At the r2SCAN level, MgTi2Ir3 in P4/mmm shows a mean interband ε″ (800–2500 nm) of 26.
According to r2SCAN, AlPt6Ba2Si in R-3m has a mean interband ε″ (800–2500 nm) of 28.
At the r2SCAN level, Co3CaB2 in P6/mmm shows a mean interband ε″ (800–2500 nm) of 27.
At the r2SCAN level, Li2RhSi2 in R-3m shows a mean interband ε″ (800–2500 nm) of 6.5.
At the r2SCAN level, PdIrNi2 in R-3m shows a mean interband ε″ (800–2500 nm) of 75.
At the r2SCAN level, SnZnAgZr in Pmmm shows a mean interband ε″ (800–2500 nm) of 18.
According to r2SCAN, PdAg2F in P4/mmm has a mean interband ε″ (800–2500 nm) of 5.9.
At the r2SCAN level, RuCo3Y2 in P6_3/mmc shows a mean interband ε″ (800–2500 nm) of 45.